First-principles data

With r2SCAN meta-GGA, we obtain for the Sc₄HfN₅ (010) surface [#71] (film thickness 6.7 Å) a density of states within about 0.2 eV of the Fermi energy of 0.170 states/eV per atom.

With r2SCAN+rVV10, we obtain for TaSe₃(001) (P2₁/m) on a SrCaSn(100) (Pnma) substrate (remark: this method failed a lab check: work of separation) a work per unit area to separate the interface into two free surfaces of 1.16 J m-2.

With HSE06 + SOC, we obtain for conduction electrons in orthorhombic AgTaO₃ a maximum power factor per unit relaxation time (PF/τ) at 300 K of 25 ×10¹⁰ W/(m K² s), a maximum power factor per unit relaxation time (PF/τ) at 600 K of 63 ×10¹⁰ W/(m K² s) and a maximum power factor per unit relaxation time (PF/τ) at 900 K of 97 ×10¹⁰ W/(m K² s).

Calculations on Sn₄BiSb₅ [#139] with r2SCAN+rVV10 yield a plasma energy of 7.65 eV, an rms electron group velocity at EF of 12.8 ×10⁵ m/s, a ρλ of 11.6 ×10⁻¹⁶ Ω m², a lowest Drude plasma frequency of 7.42 eV, a largest intraband plasma frequency of 8.09 eV and a resistivity scaling figure of merit ρλ for the best axis of 11.3 ×10⁻¹⁶ Ω m².